crystal, space group, functional, remark, result
AsTe, No. 2, r²SCAN+rVV10, -, elastic constant (C44) 4.9 GPa; elastic constant (C55) 10.8 GPa; elastic constant (C66) 19.1 GPa; elastic constant (C14) -2.8 GPa; elastic constant (C15) -2.3 GPa; elastic constant (C16) -2.5 GPa
cubic cadmium sulfide (110) covered by tetragonal copper gallium telluride (110), -, r²SCAN+rVV10 with HSE06 band edges, -, valence offset (film less substrate) 1.63 eV; conduction offset (film less substrate) 0.720 eV
MgHfPd₂Bi₂, No. 122, r²SCAN+SOC, "The undoped crystal's own electrons and holes change the coefficient by 10 μV/K or more up to 10¹⁹ per cm³ at 300 K, up to 10²⁰ at 600 K and up to 10²⁰ at 900 K, and the second set's often at heavier doping and lower temperature too. Those values hang on the overlap, and on giving electrons and holes the same relaxation time. HSE06 gives these bands no gap", undoped Seebeck coefficient with scattering by density of states (300 K) 27 μV/K; undoped Seebeck coefficient with scattering by density of states (600 K) 32 μV/K; undoped Seebeck coefficient with scattering by density of states (900 K) 39 μV/K
Sr₄Cu₂O₇, No. 14, DFT (r2SCAN), without LO-TO splitting, top optical phonon 688 cm⁻¹